Compound & Space group & Functional & Result \\
\hline
Ga2SSe2 & Imm2, No. 44 & PET-MAD-S 1.6+D3(BJ) (machine-learned potential) & unit cell volume 236.4 Å³; number of formula units Z 2 \\
AlGaAs2 & R3m, No. 160 & MACE-MPA-0 (machine-learned potential) & unit cell volume (hexagonal axes) 563.9 Å³; number of formula units Z 6; volume per atom 23.50 Å³ \\